First-principles data

chalcopyrite AuInSe2 by r²SCAN => volume of the unit cell (Z = 4) 442.4 Å³
Hf2ZrSe6 (C2/m, monoclinic) by MACE-MPA-0+D3(BJ) (machine-learned potential) => cell volume V (Z = 2) 434.0 Å³